Simulation summary

Q: What does r2SCAN+rVV10 give for Cs2Li2BaI6 (C2/m, monoclinic)?
A: The E_form is -1.64 eV atom⁻¹.

Task: estimate the r2SCAN meta-GGA result for Zr5Ir2Bi2 (Cmce, orthorhombic).
Answer: E_form -0.70 eV atom⁻¹

Q: What does r2SCAN meta-GGA give for Sr3HfO5 (P2/c, monoclinic)?
A: The E_form is -3.31 eV atom⁻¹.

Task: estimate the rev-vdW-DF2 result for La2Nd4SiTe5 (P-3m1, trigonal).
Answer: E_form -1.37 eV atom⁻¹

Task: estimate the r2SCAN+rVV10 result for Mg(N3)2·6H2O (Fmmm, orthorhombic).
Answer: E_form -0.79 eV atom⁻¹

Task: estimate the r2SCAN+rVV10 result for NH4SCN (P2_1/c, monoclinic).
Answer: E_form -0.22 eV atom⁻¹
When it is measured, the formation enthalpy is -20 kcal/mol (thiocyanate, single crystal).

Task: estimate the r2SCAN meta-GGA result for Pt4B (P4/nmm, tetragonal).
Answer: E_form -0.13 eV atom⁻¹

Q: What does r2SCAN meta-GGA give for post-perovskite MgGeO3 (Cmcm, orthorhombic)?
A: The E_form is -2.26 eV atom⁻¹.
Experimentally, MgGeO3 (phase not stated) has a formation enthalpy of -1208.3 kJ/mol, or -2.5046 eV/atom (298 K).

Q: What does MACE-MPA-0 (machine-learned potential) give for Pb4Ge3Sn (P3m1)?
A: The E_form is 0.26 eV atom⁻¹.

Task: estimate the HSE06 hybrid DFT result for ordered SnSe0.8Te0.2 (R-3m, rhombohedral).
Answer: E_form -0.37 eV atom⁻¹

Task: estimate the r2SCAN meta-GGA result for Y2RhIr3Si4 (P-4m2, tetragonal).
Answer: E_form -1.18 eV atom⁻¹

Q: What does r2SCAN+U give for BaLa3Cr3TiO12 (P2/c, monoclinic)?
A: The E_form is -3.24 eV atom⁻¹.